Simulation summary

| Formula | Symmetry | Theory | Result |
|---|---|---|---|
| RbBa2BiO | P4/mmm | r2SCAN+rVV10 | cell volume 160.6 Å³; number of formula units Z 1 |
| SrHOBr | P63mc | HSE06 hybrid DFT | cell volume (8 atoms) 162.9 Å³ |
| hexagonal La7Pt3 | #186 | DFT (PBE) | cell volume (Z = 2) 616.9 Å³; volume per atom 30.84 Å³ |
| hexagonal TaCu3Al2 | #194 | r2SCAN meta-GGA | cell volume (12 atoms) 163.2 Å³ |